First-principles data

Q: What does r2SCAN meta-GGA give for the In 3d core level of Ag2In2SeS3 (space group C2) (reference: indium, in space group 139)?
A: The VBM-referenced binding energy (BE) is 444.32 eV, the XPS chemical shift is 0.42 eV, the initial-state contribution to the core-level shift is -0.43 eV and the BE shift due to core-hole screening is 0.85 eV.

Task: estimate the r2SCAN meta-GGA result for Y2MgAu4Si3 (space group P-4m2).
Answer: DOS(EF) 0.29 per eV per atom

Task: estimate the mBJ result for MgTlBiCl6 (space group P312).
Answer: theoretical band-gap energy 4.54 eV

Task: estimate the r2SCAN meta-GGA result for Ba3Ga4O9 (space group P-1).
Answer: shear modulus 27 GPa and elastic modulus (E) 72 GPa

Q: What does r2SCAN+rVV10 give for SiO2(10-10) (P3_221) grown on ScPO4(110) (I4_1/amd)?
A: The minimum distance across the interface d_min is 1.68 angstrom.

Task: estimate the r2SCAN+U shifted to the HSE06 gap result for Sr2FeWO6 (space group P-1).
Answer: static refractive index n(0) 2.23, ε_inf 4.95, refractive index at 589 nm 2.51, long-wavelength refractive-index anisotropy 0.053, birefringence at 589 nm 0.217 and photon energy hν at the 1 per micron onset of direct absorption 2.20 eV

Task: estimate the r2SCAN meta-GGA result for Cu2ZnO4 (space group Fd-3m) (at 300 kelvin).
Answer: frequency at which the normalised accumulated lattice thermal conductivity reaches 50% 71 1/cm and frequency at which the normalised accumulated lattice thermal conductivity reaches 90% 200 1/cm

Q: What does r2SCAN with HSE06 band edges give for the point defect Sn_Hf in o-HfO2 (space group Pca2_1) (remark: further charges may be stable)?
A: The no-phonon line energy for hole trapping by the defect in charge state -2 is 4.16 eV, the relaxation energy for hole capture in charge state -2 is 1.13 eV, the mean phonon energy of the q → q + 1 hole-capture transition with q = -2 is 62 meV, the lower bound on the HR factor for hole capture at charge -2 is 18.0, the ΔEb (classical, nonradiative hole capture, q = -2) is 2.04 eV and the luminescence peak if a centre of charge -2 captures a hole radiatively is 3.03 eV.

Task: estimate the r2SCAN meta-GGA result for LaAg2SnSi (space group I4mm).
Answer: interband ε2 at 3 eV 15 and interband ε2 at 5 eV 8.8

Q: What does r2SCAN meta-GGA give for CaAgIn5 (space group P4/mmm)?
A: The average Ca Bader charge is 1.30 e, the average Ag Bader charge is -0.56 e and the average In Bader charge is -0.15 e.

Task: estimate the HSE06 hybrid DFT result for CsYFeCl6 (space group C2).
Answer: size of the largest magnetic moment inside any iron atomic sphere 3.63 μ_B

Task: estimate the r2SCAN+SOC result for WCu4Al3 (space group P4/mmm).
Answer: near-Fermi-level density of states (DOS, window half-width ≈ 0.2 eV) 0.247 states/eV per atom

Task: estimate the r2SCAN meta-GGA result for the (001) surface of Ti4MoN4 (space group I4/m) (8.4 Å film).
Answer: surface energy 1.75 J m⁻²

Q: What does r2SCAN+rVV10 give for CsFeSb (space group P4/nmm) (remark: doubtful: it includes the strain energy of another functional's geometry)?
A: The formation energy is -0.10 eV per atom.

Q: What does r2SCAN meta-GGA give for the (10-10) surface of ThCoSn (space group P-62m) (ending in half a plane of ThCoSn over Sn)?
A: The outward relaxation of surface Co atoms relative to the slab center is -0.52 angstrom, the outward relaxation of surface Th atoms relative to the slab center is -0.23 angstrom and the outward relaxation of surface Sn atoms relative to the slab center is 0.12 angstrom.

Q: What does r2SCAN meta-GGA give for SrNi3Sn2 (space group P6_3/mmc)?
A: The DOS(EF) is 0.48 per eV per atom.

Q: What does r2SCAN meta-GGA give for Ti4NiIr3 (space group I4/mmm)?
A: The Ti-projected spin moment magnitude from a calculation with spin-orbit coupling is 0.18 μ_B and the Ni-projected spin moment magnitude from a calculation with spin-orbit coupling is 0.36 μ_B.

Task: estimate the B3PW91 result for Zn2GaAl3O8 (space group R-3m) (-1.2% biaxial strain in the (0001) plane).
Answer: theoretical lowest direct bandgap 5.889 eV

Q: What does DFT (PBEsol) give for Bi2YInO6 (space group Pc)?
A: The average volume per atom is 14.5 Å^3/atom.

Q: What does r2SCAN meta-GGA give for Ce3Sb2N2 (space group C2/m)?
A: The abs(CQ) for N is 0.215 MHz and the maximum nitrogen nuclear quadrupole resonance (NQR) frequency is 0.185 MHz.

Task: estimate the HSE06+D3(BJ) result for C3H5NO2 (space group P-1) (remark: doubtful: it includes the strain energy of another functional's geometry).
Answer: formation energy -0.51 eV per atom

Task: estimate the r2SCAN meta-GGA result for YPdSn (space group P-62m).
Answer: ħω_ph at 50% of cumulative ρ(77 K) 11 meV

Task: estimate the r2SCAN+rVV10 result for AgInS2(101) (I-42d) grown on NaO(10-10) (P-62m).
Answer: interface separation energy 0.96 J m⁻², minimum distance across the interface d_min 2.15 angstrom and interface dipole potential step ΔV 2.65 eV

Task: estimate the PET-OMat-S (machine-learned potential) result for ScAl2N3 (space group I-4m2).
Answer: elastic stiffness coefficient c44 88.22 GPa, Poisson's ratio νH in the Hill approximation 0.300, speed of sound (longitudinal, polycrystalline) 9.105 km s⁻¹, polycrystalline transverse sound velocity 4.868 km s⁻¹ and Debye characteristic temperature from elastic data 708.8 K

Q: What does r2SCAN+U give for Cs2Mn(SO4)F3 (space group P2_1/c)?
A: The electron effective mass mn* (density of states) is 18 m_0, the effective density of states for electrons at T = 300 K is 2e+21 cm⁻³, the energy difference from the first conduction band to the next with the same spin is 0.00 eV, the valence-band hole effective mass is 8.9 m_0, the valence-band density-of-states effective mass is 7.7 m_0 and the NV (300 K) is 5.3e+20 cm⁻³.

Task: estimate the PET-MAD-S 1.6 (machine-learned potential) result for Zr3CuAuIn (space group P4/mmm) (superlattice with 1/1 periodicity).
Answer: incompressibility 97 GPa

Q: What does r2SCAN+rVV10 give for Li(H2Se)(SeH) (space group C2/m)?
A: The average volume per atom is 19.1 Å^3/atom.

Q: What does r2SCAN+rVV10 give for Y2Bi4S9 (space group P-3c1)?
A: The me* (∥ ab) is 2.6 m_0 and the electron effective mass along c is 0.81 m_0.

Q: What does r2SCAN meta-GGA give for Ba3Dy2O5Cl2 (space group I4/mmm)?
A: The electron effective mass mn* (density of states) is 0.67 m_0, the effective density of states for electrons at T = 300 K is 1.4e+19 cm⁻³, the gap to the next-higher conduction band is 0.31 eV, the valence-band hole effective mass is 1.3 m_0, the valence-band density-of-states effective mass is 3.9 m_0 and the NV (300 K) is 1.9e+20 cm⁻³.

Task: estimate the r2SCAN+D4 result for LiV3O8 (space group P2_1/m).
Answer: formation energy -2.54 eV per atom

Task: estimate the PET-MAD-S 1.6 (machine-learned potential) result for Sc2S2Se (space group Immm).
Answer: average volume per atom 22.9 Å^3/atom

Task: estimate the r2SCAN meta-GGA result for BaLaScZrO6 (space group R3).
Answer: formation energy -3.67 eV per atom